* Pd6Ag2B [Fm-3m]: optB86b-vdW unit cell volume 528.4 Å³, number of atoms in the cell 36
* BaO48Sr16W8Zn7 [P-1]: r²SCAN cell volume (Z = 1) 1035 Å³